First-principles data

When TiSiO₄ (space group P6₃mc) is calculated with SevenNet-0 (machine-learned potential), the cell volume V (Z = 2) is 250.8 Å³.

When delafossite AgInO₂ is calculated with DFT (PBEsol), the cell volume (hexagonal axes) is 175.2 Å³ and the number of atoms in the cell is 12.

When spinel CdIn₂Se₄ (space group Fd-3m) is calculated with DFT-LDA, the cell volume V is 1451 Å³ and the number of atoms in the cell is 56.

When CrAlSi (space group I4mm) is calculated with r2SCAN meta-GGA, the volume of the conventional unit cell is 76.32 Å³ and the number of atoms in the cell is 6.

We ran r2SCAN meta-GGA on PbLaBiO₆ (space group P312) and found that its unit cell volume (9 atoms) is 140.8 Å³.

We ran WC on BiRhF₆ (space group R-3) and found that its unit-cell volume (hexagonal axes, Z = 3) is 367.2 Å³.

When Cu₂ZnSiSe₄ (space group I-4) is calculated with r2SCAN meta-GGA, the volume of the unit cell (16 atoms) is 338.1 Å³.

When CrPd₂Pt₈ (space group C2/m) is calculated with r2SCAN meta-GGA, the unit cell volume (22 atoms) is 330.9 Å³ and the volume per atom is 15.04 Å³.

We ran r2SCAN meta-GGA on CdHgSeTe (space group P4/nmm) and found that its conventional cell volume is 210.6 Å³ and its number of formula units Z is 2.

When alpha-GeSe (space group Pnma) is calculated with OFR2, the volume of the conventional unit cell is 184.7 Å³, the number of atoms in the cell is 8 and the volume per atom is 23.09 Å³.

When GaF3 (space group R-3c) is calculated with r2SCAN meta-GGA, the unit cell volume (hexagonal axes) is 276.7 Å³ and the number of formula units Z is 6.

When MgSc₂Pd₃ (space group P4/mmm) is calculated with HSE06 hybrid DFT, the unit cell volume (6 atoms) is 104.2 Å³.

We ran AM05 on Co₂TiSi₂ (space group I4/mmm) and found that its volume of the conventional unit cell is 124.1 Å³, its number of atoms in the cell is 10 and its volume per atom is 12.41 Å³.

When B₆Sb (space group R-3m) is calculated with PET-MAD-S 1.6+D3(BJ) (machine-learned potential), the unit-cell volume (hexagonal axes, 42 atoms) is 425.9 Å³.

When MgGePb₂N₄ (space group I-4) is calculated with DFT-LDA, the volume of the unit cell (Z = 2) is 237.5 Å³.

When inverse spinel Mg₂TiO₄ (space group Imma) is calculated with r2SCAN meta-GGA, the volume of the conventional unit cell is 299.6 Å³ and the number of formula units Z is 4.

When Mg2AgAlSe4 (space group I-42m) is calculated with HSE06 hybrid DFT, the volume of the unit cell is 408.1 Å³ and the number of formula units Z is 2.

When BeVO₂(PO₄) (space group P1) is calculated with DFT-LDA, the unit cell volume (9 atoms) is 108.7 Å³ and the volume per atom is 12.08 Å³.

We ran r2SCAN meta-GGA on NaPO₃NH₃ (space group P6₃) and found that its unit cell volume is 171.2 Å³, its number of formula units Z is 2 and its volume per atom is 9.510 Å³.

We ran PBEsol+D3(BJ) on BaSnSb2O8 (space group P-3m1) and found that its unit-cell volume (12 atoms) is 207.6 Å³ and its volume per atom is 17.30 Å³.

We ran r²SCAN+U on CrVO₃ (space group P2₁/m) and found that its unit cell volume is 198.4 Å³ and its number of formula units Z is 4.

When Mg₄CdHg₅S₂Se₈ (space group Pm) is calculated with r2SCAN meta-GGA, the unit-cell volume (20 atoms) is 548.1 Å³ and the volume per atom is 27.41 Å³.

When Nb₃Se (space group Pm-3n) is calculated with mBEEF, the volume of the conventional unit cell is 132.1 Å³, the number of formula units Z is 2 and the volume per atom is 16.52 Å³.

We ran DFT-LDA on B2 WMo and found that its volume of the unit cell is 30.33 Å³ and its number of formula units Z is 1.

We ran SCAN+rVV10 on B₅PN₂Sb₂ (space group I-4m2) and found that its unit cell volume is 226.5 Å³ and its number of formula units Z is 2.

We ran r2SCAN meta-GGA on NbVCo (space group Imma) and found that its cell volume V (Z = 4) is 165.2 Å³.

When Pt₃S₃TeSe₂ (space group Cm) is calculated with DFT (PBEsol), the unit-cell volume (Z = 2) is 363.5 Å³ and the volume per atom is 20.19 Å³.

We ran r2SCAN meta-GGA on CsAg₂BiS₃ (space group P2₁/c) and found that its cell volume V is 758.2 Å³, its number of formula units Z is 4 and its volume per atom is 27.08 Å³.

We ran r2SCAN meta-GGA on YHf₂TiN₄ (space group P6₃/mmc) and found that its cell volume is 188.3 Å³, its number of formula units Z is 2 and its volume per atom is 11.77 Å³.

When ordered AlSb₀.₂₅P₀.₇₅ (space group P-43m) is calculated with DFT (PBE), the volume of the unit cell is 183.6 Å³, the number of atoms in the cell is 8 and the volume per atom is 22.95 Å³.

When HfNb₃O₆ (space group R-3) is calculated with r2SCAN meta-GGA, the unit cell volume (hexagonal axes, 60 atoms) is 837.6 Å³.

We ran DFT (PBEsol) on Mg₂PtO₄ (space group Pbam) and found that its volume of the unit cell is 142.9 Å³, its number of formula units Z is 2 and its volume per atom is 10.20 Å³.